Calculated properties

When conduction electrons in ordered Sn0.5Ge0.5Te [R3m] is calculated with HSE06 + spin-orbit coupling, the highest power factor over relaxation time (300 K) is 22 ×10¹⁰ W/(m K² s), the highest power factor over relaxation time (600 K) is 65 ×10¹⁰ W/(m K² s) and the highest power factor over relaxation time (900 K) is 110 ×10¹⁰ W/(m K² s).

When holes in ZrNI [R-3m] is calculated with r²SCAN + spin-orbit coupling (remark: The undoped crystal's own electrons and holes change the coefficient by 10 μV/K or more up to 10¹⁸ per cm³ at 600 K and up to 10¹⁹ at 900 K, and the second set's often at heavier doping and lower temperature too. Those values hang on the gap, and on giving electrons and holes the same relaxation time. r2SCAN usually makes a gap too narrow. HSE06 gives these bands a gap of 1.07 eV), the highest power factor over relaxation time (300 K) is 4.1 ×10¹⁰ W/(m K² s), the highest power factor over relaxation time (600 K) is 11 ×10¹⁰ W/(m K² s) and the highest power factor over relaxation time (900 K) is 19 ×10¹⁰ W/(m K² s).

We ran r²SCAN + spin-orbit coupling on conduction electrons in Rb2ZnI4 [P21/m] and found that its highest power factor over relaxation time (with a coefficient of at least 100 microvolt per K, 300 K) is 4.9 ×10¹⁰ W/(m K² s).

When holes in Nb2O3 [R-3] is calculated with HSE06 + spin-orbit coupling, the highest power factor over relaxation time (300 K) is 4.1 ×10¹⁰ W/(m K² s), the highest power factor over relaxation time (600 K) is 9.7 ×10¹⁰ W/(m K² s) and the highest power factor over relaxation time (900 K) is 13 ×10¹⁰ W/(m K² s).

When electrons in tetragonal TlInSe2 [I4/mcm] is calculated with r²SCAN + spin-orbit coupling (remark: The undoped crystal's own electrons and holes change the coefficient by 10 μV/K or more up to 10¹⁸ per cm³ at 900 K, and the second set's often at heavier doping and lower temperature too. Those values hang on the gap, and on giving electrons and holes the same relaxation time. r2SCAN usually makes a gap too narrow. HSE06 gives these bands a gap of 0.89 eV), the highest power factor over relaxation time (300 K) is 3.5 ×10¹⁰ W/(m K² s), the highest power factor over relaxation time (600 K) is 12 ×10¹⁰ W/(m K² s) and the highest power factor over relaxation time (900 K) is 23 ×10¹⁰ W/(m K² s).

We ran HSE06 + spin-orbit coupling on holes in ordered BaHf0.5Ti0.5O3 [P4mm] and found that its highest power factor over relaxation time (300 K) is 13 ×10¹⁰ W/(m K² s), its highest power factor over relaxation time (600 K) is 30 ×10¹⁰ W/(m K² s) and its highest power factor over relaxation time (900 K) is 54 ×10¹⁰ W/(m K² s).

When conduction electrons in Na2CaP2O7 [P-1] is calculated with r²SCAN + spin-orbit coupling, the highest power factor over relaxation time (300 K) is 3.0 ×10¹⁰ W/(m K² s), the highest power factor over relaxation time (600 K) is 8.4 ×10¹⁰ W/(m K² s) and the highest power factor over relaxation time (900 K) is 15 ×10¹⁰ W/(m K² s).

When conduction electrons in Li2IrGa [F-43m] is calculated with HSE06 + spin-orbit coupling, the highest power factor over relaxation time (300 K) is 1.0 ×10¹⁰ W/(m K² s), the highest power factor over relaxation time (600 K) is 4.2 ×10¹⁰ W/(m K² s) and the highest power factor over relaxation time (900 K) is 9.0 ×10¹⁰ W/(m K² s).

We ran HSE06 + spin-orbit coupling on holes in InMoO4F [C2/m] (remark: The holes are so heavy that they may hop rather than move in bands, which the calculation assumes) and found that its highest power factor over relaxation time (300 K) is 14 ×10¹⁰ W/(m K² s), its highest power factor over relaxation time (600 K) is 19 ×10¹⁰ W/(m K² s) and its highest power factor over relaxation time (900 K) is 18 ×10¹⁰ W/(m K² s).

When conduction electrons in Cu2MgSiSe2S2 [C2] is calculated with HSE06 + spin-orbit coupling, the highest power factor over relaxation time (300 K) is 4.8 ×10¹⁰ W/(m K² s), the highest power factor over relaxation time (600 K) is 21 ×10¹⁰ W/(m K² s) and the highest power factor over relaxation time (900 K) is 47 ×10¹⁰ W/(m K² s).

We ran r²SCAN + spin-orbit coupling on holes in Mg2Pt3O8 [C2/m] and found that its highest power factor over relaxation time (300 K) is 11 ×10¹⁰ W/(m K² s), its highest power factor over relaxation time (600 K) is 20 ×10¹⁰ W/(m K² s) and its highest power factor over relaxation time (900 K) is 25 ×10¹⁰ W/(m K² s).

We ran r²SCAN + spin-orbit coupling on holes in CsH2PO4 [P21] (remark: The holes are so heavy that they may hop rather than move in bands, which the calculation assumes) and found that its highest power factor over relaxation time (300 K) is 8.0 ×10¹⁰ W/(m K² s), its highest power factor over relaxation time (600 K) is 9.9 ×10¹⁰ W/(m K² s) and its highest power factor over relaxation time (900 K) is 9.1 ×10¹⁰ W/(m K² s).

We ran HSE06 + spin-orbit coupling on conduction electrons in ordered Mg0.5Zn0.5SiAs2 [I-4] and found that its highest power factor over relaxation time (with a coefficient of at least 100 microvolt per K, 300 K) is 12 ×10¹⁰ W/(m K² s).

We ran HSE06 + spin-orbit coupling on holes in CsAg3S2 [C2/m] and found that its highest power factor over relaxation time (300 K) is 12 ×10¹⁰ W/(m K² s), its highest power factor over relaxation time (600 K) is 23 ×10¹⁰ W/(m K² s) and its highest power factor over relaxation time (900 K) is 34 ×10¹⁰ W/(m K² s).

We ran HSE06 + spin-orbit coupling on holes in high-pressure clinoenstatite (MgSiO3) and found that its highest power factor over relaxation time (300 K) is 19 ×10¹⁰ W/(m K² s), its highest power factor over relaxation time (600 K) is 33 ×10¹⁰ W/(m K² s) and its highest power factor over relaxation time (900 K) is 35 ×10¹⁰ W/(m K² s).

We ran r²SCAN + spin-orbit coupling on holes in SrAs [P-62m] (remark: The undoped crystal's own electrons and holes change the coefficient by 10 μV/K or more up to 10¹⁸ per cm³ at 300 K, up to 10¹⁹ at 600 K and up to 10²⁰ at 900 K, and the second set's often at heavier doping and lower temperature too. Those values, of which some even have their sign reversed, hang on the gap, and on giving electrons and holes the same relaxation time. r2SCAN usually makes a gap too narrow. HSE06 gives these bands a gap of 0.55 eV) and found that its highest power factor over relaxation time (300 K) is 4.1 ×10¹⁰ W/(m K² s), its highest power factor over relaxation time (600 K) is 13 ×10¹⁰ W/(m K² s) and its highest power factor over relaxation time (900 K) is 22 ×10¹⁰ W/(m K² s).